Calculated properties

With DFT (PBEsol), we obtain for zinc-blende GaAs (space group F-43m) a volume of the conventional unit cell of 185.9 Å³ and a number of formula units Z of 4. With PET-OMAD-S (machine-learned potential), we obtain for VMo4Si10 (space group I4/mmm) a volume of the conventional unit cell (30 atoms) of 393.8 Å³ and a volume per atom of 13.13 Å³. Calculations on RaTaSe3 (space group P6_3/mmc) with r²SCAN+rVV10 yield a volume of the conventional unit cell of 269.6 Å³ and a number of formula units Z of 2. With HSE06 hybrid DFT, we obtain for LuN (space group F-43m) a volume of the conventional unit cell of 134.7 Å³ and a number of atoms in the cell of 8. Calculations on GdCrPoO6 (space group P-31c) with r2SCAN meta-GGA yield a volume of the conventional unit cell of 237.4 Å³ and a number of formula units Z of 2. Calculations on Y3PtAg2 (space group P4/mmm) with r2SCAN meta-GGA yield a volume of the conventional unit cell of 137.4 Å³, a number of formula units Z of 1 and a volume per atom of 22.90 Å³. With MACE-MPA-0 (machine-learned potential), we obtain for LaAuS2 (space group C2/m) a volume of the conventional unit cell (8 atoms) of 230.8 Å³ and a volume per atom of 28.86 Å³. Calculations on Cd4Hg4Te3SSe4 (space group R3m) with PET-OMAD-S (machine-learned potential) yield a volume of the conventional unit cell (hexagonal axes) of 1451 Å³ and a number of formula units Z of 3.